PrTbYb2S6 (space group P21/m), at 300 K; r2SCAN+rVV10; intragrain lattice thermal conductivity along a for a grain size of 100 nm: 1.9 W/m·K; κL along b in a single 100 nm grain: 4.0 W/m·K; lattice thermal conductivity along the c axis within a single 100 nm grain: 2.3 W/m·K